ZnCu2Sr [#160] | r2SCAN | E above hull: 24 meV atom⁻¹ | atomization energy per atom: 2.90 eV atom⁻¹ | DOS at the Fermi level: 0.44 per eV per atom | band-structure Sommerfeld coefficient γ_band: 4.16 mJ/(mol K²) | calculated density: 5.63 g/cc
GaTi6C [#148] | PBEsol+DMFT | Sommerfeld coefficient: 26.200 mJ/(mol K²)
NaMgSO4F [#15] | r2SCAN | vib. entropy (50 K): 10.4 J/(mol K) | vib. entropy (100 K): 39.2 J/(mol K) | vib. entropy (200 K): 99.2 J/(mol K) | vib. entropy (298 K): 148.8 J/(mol K) | vib. entropy (600 K): 259.2 J/(mol K) | vib. entropy (1000 K): 352.8 J/(mol K)
Co4YB4 [#86] | r2SCAN | E above hull: 0.0 meV atom⁻¹ | atomization energy per atom: 5.75 eV atom⁻¹ | DOS at the Fermi level: 0.29 per eV per atom | band-structure Sommerfeld coefficient γ_band: 6.12 mJ/(mol K²) | calculated density: 6.78 g/cc
Fe2Al3 [P-3m1], on the lattice of Fe2Ga3 | PBEsol+DMFT | Sommerfeld coefficient: 37.555 mJ/(mol K²)
ordered Si0.5Sn0.5 [#51] | PBEsol | softest optical mode frequency at q = 0 (negative if unstable): 50.50 cm-1 | direction-averaged CLTE at 300 K: 4.019 10⁻⁶/K | macroscopic Grüneisen parameter at 300 K: 0.526 | heat capacity at 300 K under constant pressure: 22.52 J/(mol K) | absolute entropy at 298.15 K: 31.84 J/(mol K)
Pt2Ti, film with its surfaces parallel to the (010) planes, around 8 angstroms thick, outermost platinum swapped out for palladium | PBEsol+DMFT | Sommerfeld coefficient: 9.816 mJ/(mol K²)
TiSiSe [#129] | r2SCAN | E above hull: 0.0 meV atom⁻¹ | atomization energy per atom: 4.90 eV atom⁻¹ | DOS at the Fermi level: 0.23 per eV per atom | band-structure Sommerfeld coefficient γ_band: 1.59 mJ/(mol K²) | calculated density: 4.90 g/cc
In2Ag [#225] | PBEsol | direction-averaged CLTE at 300 K: 20.75 10⁻⁶/K | macroscopic Grüneisen parameter at 300 K: 2.045 | heat capacity at 300 K under constant pressure: 76.95 J/(mol K) | absolute entropy at 298.15 K: 141.33 J/(mol K)
SnRh6Mn5 [#71] | r2SCAN | E above hull: 4 meV atom⁻¹ | atomization energy per atom: 4.83 eV atom⁻¹ | DOS at the Fermi level: 0.43 per eV per atom | band-structure Sommerfeld coefficient γ_band: 12.1 mJ/(mol K²) | calculated density: 9.67 g/cc | formation energy per atom including spin-orbit coupling: -0.485 eV atom⁻¹
Ce3Cu4As4O2 [I4/mmm] | r2SCAN | E above hull: 13 meV atom⁻¹ | atomization energy per atom: 4.93 eV atom⁻¹ | DOS at the Fermi level: 0.65 per eV per atom | band-structure Sommerfeld coefficient γ_band: 19.8 mJ/(mol K²) | calculated density: 7.48 g/cc
Ag3Ni2 [#166] | PBEsol+DMFT | Sommerfeld coefficient: 22.920 mJ/(mol K²)
Ba2MgWO6 [Fm-3m] | a learned potential, quasi-harmonic to first order, at constant pressure, on a structure that the potential relaxed and DFT didn't | MLIP-predicted specific heat at constant pressure at 300 K: 201 J/(mol K)
Ac2CN2S2 [#12] | r2SCAN | heat capacity C_v at 50 K: 39.9 J/(mol K) | heat capacity C_v at 100 K: 85.4 J/(mol K) | heat capacity C_v at 200 K: 125.3 J/(mol K) | heat capacity C_v at 298 K: 140.0 J/(mol K) | heat capacity C_v at 600 K: 158.2 J/(mol K) | heat capacity C_v at 1000 K: 166.6 J/(mol K)
ZnSrS2 [#62] | PET-MAD, harmonic, at constant volume, on a structure that the potential relaxed and DFT didn't | constant-volume heat capacity C_V at 298 K (MLIP, harmonic approximation): 93.2 J/(mol K)
Hf2Co3Ni4 [Fmmm] | r2SCAN | E above hull: 27 meV atom⁻¹ | atomization energy per atom: 5.40 eV atom⁻¹ | DOS at the Fermi level: 0.70 per eV per atom | band-structure Sommerfeld coefficient γ_band: 14.85 mJ/(mol K²) | calculated density: 11.26 g/cc | formation energy per atom including spin-orbit coupling: -0.349 eV atom⁻¹